We ran r2SCAN meta-GGA on orthorhombic Y5ScIr6 intermetallic [Cmmm] and found that its Fermi-level density of states g(EF) in the presence of SOC is 0.29 per eV per atom and its cohesive energy including spin-orbit coupling is 6.08 eV per atom.
When monoclinic Ti2NiSb (titanium nickel antimonide) [P2_1/m] is calculated with r2SCAN meta-GGA, the Fermi-level density of states g(EF) in the presence of SOC is 0.84 per eV per atom.